When Y2Co6Al3B (space group No. 187) is calculated with MACE-MPA-0 (machine-learned potential), the unit cell volume (12 atoms) is 167.1 Å³.

We ran PBEsol on Rb2CuSbCl6 (space group P-3m1) and found that its unit cell volume is 269.9 Å³ and its number of atoms in the cell is 10.

When In2AlGa3P6 (space group No. 1) is calculated with PBEsol, the unit cell volume is 261.4 Å³ and the number of atoms in the cell is 12.

We ran r²SCAN+U on LiLa2MoO6 (space group No. 14) and found that its unit cell volume is 252.4 Å³, its number of atoms in the cell is 20 and its volume per atom is 12.62 Å³.